1. Y4AsSb2Se (P2/m, #10): MS-PBEl volume of the conventional unit cell (8 atoms) 216.9 Å³, volume per atom 27.11 Å³
2. SbRhF6 (R-3, #148): SevenNet-l3i5 (machine-learned potential) volume of the conventional unit cell (hexagonal axes, Z = 3) 377.5 Å³
3. Co4PdRu3 (P-6m2): DFT-PBEsol (remark: not the ground state) volume of the conventional unit cell 97.00 Å³, number of formula units Z 1
4. Cs2TlRhF6 (Fm-3m): DFT (r2SCAN) volume of the conventional unit cell (Z = 4) 786.0 Å³, volume per atom 19.65 Å³
5. Tb5MgIn3 (P63/mcm, #193): DFT (r2SCAN) volume of the conventional unit cell (18 atoms) 495.9 Å³
6. CuPt-ordered GaAlAs2 (R3m): PBE+D3 volume of the conventional unit cell (hexagonal axes, 12 atoms) 279.8 Å³
7. rock-salt HfN (Fm-3m): DFT-PBE volume of the conventional unit cell (Z = 4) 94.13 Å³
8. TaNi13Pd2Al4 (P4/m, #83): DFT (r2SCAN) volume of the conventional unit cell 233.0 Å³, number of atoms in the cell 20, volume per atom 11.65 Å³
9. TiMnInC (P63mc, #186): DFT-PBEsol volume of the conventional unit cell 106.3 Å³, number of formula units Z 2
10. CdPb4Se5 (I-4m2): DFT-PBE volume of the conventional unit cell 770.5 Å³, number of atoms in the cell 20
11. Hf3ScAg4 (I4mm, #107): SOGGA11 volume of the conventional unit cell 327.6 Å³, number of formula units Z 2
12. Cu2NiTaO6 (P1): r2SCAN+U volume of the conventional unit cell 103.5 Å³, number of atoms in the cell 10, volume per atom 10.35 Å³
13. Mn2Tl2O5 (Cmc21, #36): PBE+U volume of the conventional unit cell (36 atoms) 477.7 Å³, volume per atom 13.27 Å³
14. Hf4S5TeSe2 (Cm): optB88-vdW volume of the conventional unit cell 582.0 Å³, number of atoms in the cell 24
15. ThPt2Si2 (I4/mmm, #139): PET-MAD-S 1.6 (machine-learned potential) volume of the conventional unit cell (10 atoms) 176.4 Å³
16. Sc2Ni2In (P4/mbm, #127): r2SCAN+rVV10 volume of the conventional unit cell (Z = 2) 166.9 Å³